Calculated properties

ZrS, (100) slab, thickness ≈ 9 Å, O substituted for the outermost S / HISS / calculated energy gap: 0.00 eV
C2H6KN4O4P (Fdd2), n-type conduction / r2SCAN + spin-orbit coupling (remark: The electrons are so heavy that they may hop rather than move in bands, which the calculation assumes) / thermoelectric power (TEP) at room temperature with doping of 1e+18 per cubic centimetre: -785 uV/K / thermoelectric power (TEP) at room temperature with doping of 1e+19 per cubic centimetre: -587 uV/K / thermoelectric power (TEP) at room temperature with doping of 1e+20 per cubic centimetre: -388 uV/K / thermoelectric power (TEP) at room temperature with doping of 1e+21 per cubic centimetre: -189 uV/K